Formula  Space group  Theory  Bandgap difference (lowest direct − fundamental, DD-r2SCANH) [eV]
Tl$_{2}$Ti$_{4}$O$_{9}$  C2/m  DD-r2SCANH with spin-orbit coupling  0.12